| Compound | Space group | Functional | Remark | Result |
|---|---|---|---|---|
| Ba2LaMoO6 | C2/m | r²SCAN+U | - | La quadrupolar coupling constant C_Q (absolute value) 29.0 MHz; highest-frequency La NQR line 6.22 MHz; principal component of the electric field gradient at the molybdenum site 6.43 ×10²¹ V/m²; Mo-site field-gradient asymmetry parameter 0.25; Mo quadrupolar coupling constant C_Q (absolute value) 3.42 MHz; highest-frequency Mo NQR line 1.01 MHz |
| Sc4Ti2MgZnN2 | I4/mmm | PET-OMat-S (machine-learned potential) | doubtful: the cell and its end members may not have kept one structure | E_mix (ref. Sc2TiZnN and Sc2TiMgN, both P4/mmm) 9.446 meV/atom |